Calculated properties

1. YScInAl (P4mm): r²SCAN ħω_p 3.25 eV, square root of the mean-square Fermi velocity 4.39 ×10⁵ m/s, figure of merit ρ0λ 24.1 ×10⁻¹⁶ Ω m², lowest plasma frequency ωp 3.06 eV, largest principal plasma frequency 3.35 eV, ρλ product along the best axis 23.0 ×10⁻¹⁶ Ω m²
2. Sc2SnN3 (Immm): PET-OMAD-S (machine-learned potential) mean atomic volume 12.1 Å3/atom
3. Pt2AuZn8 (Immm): r²SCAN λ_dip (reflectance) 430 nm, reflectivity at the bottom of the spectral dip 51 %
4. rock-salt LaO, biaxially strained by +1.5% in the (001) plane: HSE average DOS within approximately ±0.2 eV of the Fermi level 0.415 states/eV per atom, average band velocity magnitude at EF 8.744 10⁵ m/s
5. Ti3NSe (Cmcm), S substitutional on Se, 1 out of 6: MS-PBEl average DOS within approximately ±0.4 eV of the Fermi level 0.579 states/eV per atom
6. SO2 (P21), under 3 GPa pressure: HSE06+BSE ground-state direct-exciton binding energy 2.691 eV, optical gap (lowest bright exciton) 1.906 eV
7. Zn2Fe7O12 (I41/amd): r2SCAN+U me* 1.50 m₀
8. K2Ta3Cl9 (C2/m): r2SCAN+rVV10 E_hull 0.0 meV per atom, E_coh 4.57 eV per atom, mass density 4.51 g cm⁻³, formation energy per atom including spin-orbit coupling -1.802 eV per atom
9. SrCa2CrF8 (Pmmm): r2SCAN + SOC magnetocrystalline anisotropy constant 0.41 MJ/m³, E_MAE 0.42 meV per magnetic atom
10. ZrNiIn2 (Cmcm): r²SCAN λ_dip (reflectance) 390 nm, reflectivity at the bottom of the spectral dip 43 %
11. LiMgP (Pnma): r2SCAN + SOC valence-band split-off energy 0.051 eV, energy separation of the spin-split valence bands 0.00 meV, VB spin-splitting coefficient α 0.00 eV Å, energy separation of the spin-split conduction bands 0.00 meV, spin-splitting parameter α of the conduction band 0.00 eV Å
12. CdZn4S2Te3 (R3m): rMS-RPBEl E_form -0.48 eV per atom
13. In2BiO5 (C2/c), (100) slab, 10.3 Å slab: HSEsol+SOC (remark: doubtful: the cell's symmetry or starting geometry may have kept it from a lower structure) work function Φ 5.73 eV
14. ordered Cs0.75K0.25H (Cmmm): r2SCAN+rVV10 E(VB) − E(VB−1) 0.16 eV
15. SrAu2S2 (I41/amd), S vacancy, growth conditions most conducive to defect formation: r2SCAN+rVV10 with HSE06 band edges formation energy (charge +2, Fermi level at VBM) 1.51 eV, formation energy (charge +1, Fermi level at VBM) 1.60 eV, formation energy (charge 0, Fermi level at VBM) 1.80 eV, formation energy (charge -1, Fermi level at VBM) 4.03 eV, formation energy (charge -2, Fermi level at VBM) 5.85 eV, formation energy (charge -3, Fermi level at VBM) 8.62 eV
16. Zr2Ti4MoN7 (P-1), neutral N vacancy (next to 2 Mo and 4 Ti), 42-atom cell, from the pure elements: HSE (remark: doubtful: it includes the strain energy of another functional's geometry) E_f 0.68 eV
17. C7H10N6O8 (C2/c): r2SCAN+rVV10 E_form -0.70 eV per atom
18. largely disordered AlHf on top of amorphous HfO2, interfacial oxygen 4.5 nm⁻²: r²SCAN (remark: a learned potential made the glass; this method failed its lab check) effective metal work function 3.596 eV
19. Nb2P4O15 (P21), native O interstitial: r2SCAN with HSE06 band edges (remark: further charges may be stable) spectral width of the emission at T = 300 K (e⁻ capture, initial q = +1) 0.90 eV
20. C16H22N2O5 (P1): r2SCAN+rVV10 shifted to the HSE06 gap n∞ 1.69, optical permittivity ε_opt 2.84, refractive index at 589 nm 1.72, Δn(λ → ∞) 0.240, birefringence Δn at 589 nm 0.271, νd 27
21. SrMn3Cr4O12 (Im-3): r2SCAN+U spontaneous magnetization 1.34 T, spin polarization of the density of states at the Fermi level 100 %
22. CaScZrPt2 (I-4m2): r²SCAN shear modulus of elasticity 28.6 GPa, E 78.6 GPa, Poisson coefficient 0.37, mass density 8.26 g cm⁻³, inverse volume compressibility 103 GPa, Ranganathan–Ostoja-Starzewski anisotropy index 0.31
23. Fr3RbTe2 (P-4m2): r2SCAN+rVV10 n(Rb 4p) per atom summed over filled states 6.0, normalized first moment of the occupied Rb 4p projected density of states about the VBM -11.44 eV, n(Te 5s) per atom summed over filled states 1.9, normalized first moment of the occupied Te 5s projected density of states about the VBM -9.07 eV, n(Te 5p) per atom summed over filled states 5.3, normalized first moment of the occupied Te 5p projected density of states about the VBM -0.43 eV
24. Hf8C5 (R-3m): r²SCAN bulk modulus B 178 GPa